Computed values

Nd<sub>2</sub>Ti<sub>3</sub>O<sub>8</sub>I<sub>2</sub> [Pbcn] by PBEsol (remark: 4f moments left out) -> net magnetic moment μ 0.0 Bohr magnetons per atom
Bi<sub>2</sub>MnCl<sub>8</sub> [C2/m] by r²SCAN+U+rVV10 -> net magnetic moment μ 0.5 Bohr magnetons per atom
TiCoRhAl [F-43m] by r2SCAN -> net magnetic moment μ 0.0 Bohr magnetons per atom
VMn<sub>3</sub>Ni<sub>12</sub> [P4/mmm] by r2SCAN -> net magnetic moment μ 0.0 Bohr magnetons per atom
Ca<sub>4</sub>GeBi [C2/c] by r2SCAN -> net magnetic moment μ 0.1 Bohr magnetons per atom
BaCaCoN<sub>2</sub> [C2/m] by r2SCAN -> net magnetic moment μ 0.0 Bohr magnetons per atom
HfRePtSe<sub>6</sub> [P3m1], keeping the HfZrPtSe<sub>6</sub> lattice by r2SCAN -> net magnetic moment μ 0.3 Bohr magnetons per atom
Ga4Si2As2TeSe3 [P3m1] by optB88-vdW -> net magnetic moment μ 0.0 Bohr magnetons per atom
Cr<sub>4</sub>InTe<sub>8</sub> [F-43m], up-up-down-down magnetic structure by r2SCAN -> net magnetic moment μ 0.0 Bohr magnetons per atom
full-Heusler Ru<sub>2</sub>TiSn by r2SCAN -> net magnetic moment μ 0.0 Bohr magnetons per atom
V<sub>5</sub>MnFe<sub>4</sub> [P4/mmm] by PBEsol+SOC -> net magnetic moment μ 0.3 Bohr magnetons per atom
SrMg<sub>2</sub>TcN<sub>4</sub> [Pmn2<sub>1</sub>] by r2SCAN -> net magnetic moment μ 0.0 Bohr magnetons per atom
Sn<sub>2</sub>FeTe<sub>2</sub>F<sub>2</sub> [P-4m2] by HSE06 (remark: doubtful: the cell isn't fully relaxed) -> net magnetic moment μ 0.0 Bohr magnetons per atom
B2 PdZn [Pm-3m] by r2SCAN -> net magnetic moment μ 0.0 Bohr magnetons per atom
TiMnO<sub>4</sub> [P2<sub>1</sub>/c], biaxial ε<sub>∥</sub> = +2%, (001) plane by WC -> net magnetic moment μ 0.0 Bohr magnetons per atom
K<sub>2</sub>CrO<sub>3</sub> [Cmc2<sub>1</sub>] by r²SCAN+U (remark: the magnetic order is undecided) -> net magnetic moment μ 0.3 Bohr magnetons per atom
Nb<sub>6</sub>BiTe [Pm-3] by r2SCAN -> net magnetic moment μ 0.0 Bohr magnetons per atom
NiSnO<sub>3</sub> [R-3] by r²SCAN+U -> net magnetic moment μ 0.0 Bohr magnetons per atom
Cs<sub>2</sub>FeVS<sub>4</sub> [Fddd] by r²SCAN+rVV10 -> net magnetic moment μ 0.0 Bohr magnetons per atom
V<sub>3</sub>NiB<sub>5</sub> [Cmcm] by r2SCAN (remark: the magnetic order is undecided) -> net magnetic moment μ 0.0 Bohr magnetons per atom
SrMnSnSb [Cmcm] by r2SCAN -> net magnetic moment μ 1.1 Bohr magnetons per atom
Fe<sub>11</sub>Si [Cmmm], 9 GPa by TM (remark: doubtful: the result may owe much to the strain of another method's geometry) -> net magnetic moment μ 2.0 Bohr magnetons per atom
C<sub>32</sub>H<sub>24</sub>N<sub>2</sub>O<sub>14</sub>Rh<sub>2</sub> [P-1] by r²SCAN+rVV10 -> net magnetic moment μ 0.0 Bohr magnetons per atom
Mn<sub>2</sub>Al<sub>3</sub> [P-1] by r2SCAN -> net magnetic moment μ 0.0 Bohr magnetons per atom